Computed values

tetragonal BiPtNa (P4/nmm, tetragonal) by DFT (r2SCAN) => volume of the conventional unit cell (Z = 2) 152.0 Å³
tetragonal In5AgLa (P4/mmm, tetragonal) by BEEF-vdW => conventional cell volume (Z = 1) 192.0 Å³, volume per atom 27.43 Å³
IrGe (Pnma) by r2SCAN0 => unit cell volume (Z = 4) 121.8 Å³
metacinnabar (mercury(II) sulfide) by rev-vdW-DF2 => volume of the unit cell (8 atoms) 210.4 Å³
trigonal InNaS2 (P-3m1, trigonal) by vdW-DF-C09 => unit cell volume (4 atoms) 85.04 Å³
rhombohedral FeNi (R-3m, rhombohedral) by MACE-MPA-0 (machine-learned potential) => unit cell volume (hexagonal axes, 6 atoms) 68.58 Å³
rhombohedral NiFe4 (R-3m, rhombohedral) by DFT (r2SCAN) => conventional cell volume (hexagonal axes) 174.8 Å³, number of atoms in the cell 15
monoclinic BiPbNaS3 (P21/m, monoclinic) by r2SCAN+rVV10 => unit cell volume (Z = 2) 294.5 Å³, volume per atom 24.54 Å³